Calculated properties

Q: What does r²SCAN give for tetragonal Cr8 Fe3 S16 [P-4m2]?
A: The unit cell volume (27 atoms) is 490.9 Å³.

Task: estimate the PET-OMat-S (machine-learned potential) result for Cs2RbWO3F3 [R3] (remark: doubtful: the cells may differ in a second way, such as a distortion that only some of them made, so their differences needn't come from the stated change).
Answer: unit cell volume (hexagonal axes, Z = 3) 638.8 Å³

Task: estimate the MACE-MPA-0 (machine-learned potential) result for monoclinic ordered Zr0.5Ti0.5O2 [C2/m].
Answer: unit cell volume 327.4 Å³ and number of atoms in the cell 24

Task: estimate the PBEsol result for trigonal Ge5 Pb1 Sn6 [P3m1].
Answer: volume of the unit cell (Z = 1) 359.8 Å³

Q: What does r²SCAN give for monoclinic B3 H10 Na3 [Pm]?
A: The cell volume V is 174.4 Å³ and the number of atoms in the cell is 16.

Task: estimate the r2SCAN+D3(BJ) result for ReMoS2Se2 [R3m].
Answer: unit cell volume (hexagonal axes, 18 atoms) 342.4 Å³

Task: estimate the r²SCAN result for In3Ga3Al2P2As6 [C2].
Answer: cell volume V 771.0 Å³ and number of formula units Z 2

Task: estimate the PBEsol result for tetragonal Ga4 Ti2 Y1 [I4/mmm].
Answer: cell volume V (14 atoms) 240.1 Å³

Task: estimate the PBEsol result for hexagonal Cu6 Ti2 W1 [P6/mmm].
Answer: volume of the conventional unit cell 114.6 Å³, number of atoms in the cell 9 and volume per atom 12.73 Å³

Q: What does r²SCAN give for ThCr2Si2-type BaRh2As2 [I4/mmm]?
A: The cell volume V is 214.1 Å³ and the number of atoms in the cell is 10.

Task: estimate the rigid-ion Morse (force field) result for SnGe3O8 [R-3].
Answer: unit cell volume (hexagonal axes) 341.5 Å³ and number of formula units Z 3

Q: What does r²SCAN give for rhombohedral rubidium bromate [R3m]?
A: The conventional cell volume (hexagonal axes) is 269.7 Å³ and the number of formula units Z is 3.